| Crystal | Space group | Method | Fraction of the positive contribution to thermal expansion canceled by modes with negative Grüneisen parameters at 300 K (r2SCAN) [%] | Mean linear thermal expansion coefficient at 300 K within the full quasi-harmonic approximation (r2SCAN) [ppm/°C] |
|---|---|---|---|---|
| CaRh6B4 | P6/mmm | r2SCAN | 1 | 7.7 |